- ZnSe(100) (F4̄3m) covered by Hg₂GeSe₄(001) (I4̄): r²SCAN+rVV10 with HSE06 band edges VBO (Hg₂GeSe₄ relative to ZnSe) -0.528 eV, CBO (Hg₂GeSe₄ relative to ZnSe) -1.75 eV
- In₆WO₁₂(0001) (R3̄) covered by Sr₃P₂O₈(0001) (R3̄m): r²SCAN+rVV10 with HSE06 band edges VBO (Sr₃P₂O₈ relative to In₆WO₁₂) 0.32 eV, CBO (Sr₃P₂O₈ relative to In₆WO₁₂) 4.14 eV